DFT results

[DFT (PBEsol)] Cu3Bi3Te5Se in Cm (remark: doubtful: the cells may differ in a second way, such as a distortion that only some of them made, so their differences needn't come from the stated change): unit-cell volume = 635.0 Å³, number of atoms in the cell = 24
[DFT-LDA] Sc3AlN4 in Cmmm: unit-cell volume = 163.8 Å³, number of formula units Z = 2